Calculated properties

orthorhombic Ba2CaPt (Pnna) | DFT-r2SCAN | volume of the conventional unit cell: 724.2 Å³ | number of atoms in the cell: 16
orthorhombic SrCaSi (Pnma) | DFT-r2SCAN | volume of the conventional unit cell: 364.2 Å³ | number of formula units Z: 4
tetragonal TlH2F (P4/mmm) | SevenNet-0 (machine-learned potential) | volume of the conventional unit cell: 68.85 Å³ | number of atoms in the cell: 4
tetragonal BaFe2PAs (I4mm) | MACE-MPA-0 (machine-learned potential) | volume of the conventional unit cell (10 atoms): 187.7 Å³
tetragonal Zn2SnTe4 (I-4) | DFT-PBEsol | volume of the conventional unit cell (14 atoms): 431.5 Å³
M-fergusonite SmTaO4 | DFT-r2SCAN | volume of the conventional unit cell (24 atoms): 308.6 Å³
orthorhombic Sr4Zr3(CN2)10 (P21212) | DFT-r2SCAN | volume of the conventional unit cell: 1211 Å³ | number of formula units Z: 2 | volume per atom: 16.37 Å³
Pd5TlSe (P4/mmm) | DFT-r2SCAN | volume of the conventional unit cell (Z = 1): 118.0 Å³